Simulation summary

Ba2Ca2P2O [I4/mmm] by r²SCAN + SOC (remark: The undoped crystal's own electrons and holes change the coefficient by 10 μV/K or more up to 10¹⁸ per cm³ at 900 K, and the second set's often at heavier doping and lower temperature too. Those values hang on the gap, and on giving electrons and holes the same relaxation time. r2SCAN usually makes a gap too narrow. HSE06 gives these bands a gap of 1.09 eV) -> n_i(600 K) 1.7e+16 per cm³, n_i(900 K) 4.6e+17 per cm³
Ba3Mn2PtO9(10-11) surface [R-3m], terminated by BaO over Ba, from the bulk band edges by r²SCAN+U -> surface electron affinity 1.74 eV
CrSn4Se8 [R-3m], neutral Sn vacancy defect (site 1 of 2), calculated in a cell of 26 atoms by r2SCAN -> density of states within about 0.4 eV of the Fermi energy 0.132 states/eV per atom, spin polarisation near the Fermi level 8.16 %, net spin magnetic moment per cell 5.996 μB, largest on-site spin moment 3.011 μB
CaIn2I4 [C2/m] by PBEsol -> electron effective mass m* 0.59 mₑ